DFT results

When NbMoAl6 (P4/mmm) is calculated with rVV10, the unit cell volume is 125.1 Å³ and the number of atoms in the cell is 8.
When AgZrNO (P4/mmm) is calculated with r2SCAN-L, the unit cell volume (4 atoms) is 49.49 Å³.
When Sn2ZnO3 (P4mm) is calculated with DFT (LDA), the cell volume V is 190.8 Å³, the number of formula units Z is 2 and the volume per atom is 15.90 Å³.
We ran r2SCAN+U on Tl2CoPdCl6 (Fm-3m) and found that its unit-cell volume is 961.6 Å³ and its number of atoms in the cell is 40.
We ran DFT (r2SCAN) on Th2Hf3 (Cmcm) and found that its conventional cell volume is 534.8 Å³, its number of atoms in the cell is 20 and its volume per atom is 26.74 Å³.
When InGa5As2P4 (P1) is calculated with PET-OMAD-S (machine-learned potential), the conventional cell volume is 261.1 Å³ and the number of atoms in the cell is 12.
We ran DFT-PBEsol on BaSiTe3 (P-1) and found that its unit cell volume (Z = 2) is 347.3 Å³ and its volume per atom is 34.73 Å³.
We ran DFT-PBE on Ge3Si3N8 (Pm) and found that its volume of the unit cell (14 atoms) is 164.5 Å³.